First-principles data

r2SCAN predicts that Ti5NbC6 (C2/m) has a Ti 3d projected DOS at the Fermi level (states/eV per Ti atom) of 0.23, a Nb 4d projected DOS at the Fermi level (states/eV per Nb atom) of 0.26 and a C 2p projected DOS at the Fermi level (states/eV per C atom) of 0.14. PET-OMAD-S (machine-learned potential) predicts that Ga2Al2N3As (Cmm2) has a B_0 of 140 GPa. r2SCAN+rVV10 with HSE06 band edges gives a native Cu interstitial (Cu(i)) in YCuTe2 (P3m1) a (+/0) CTL above the VBM of 1.10 eV and a (+/0) CTL below the CBM of 0.03 eV. r2SCAN + spin-orbit coupling gives holes in Li3In2(PO4)3 (R-3) (remark: The holes are so heavy that they may hop rather than move in bands, which the calculation assumes) a thermopower at 900 K for a doping level of 1e+18 cm⁻³ of 854 μV K⁻¹, a thermopower at 900 K for a doping level of 1e+19 cm⁻³ of 656 μV K⁻¹, a thermopower at 900 K for a doping level of 1e+20 cm⁻³ of 458 μV K⁻¹ and a thermopower at 900 K for a doping level of 1e+21 cm⁻³ of 261 μV K⁻¹.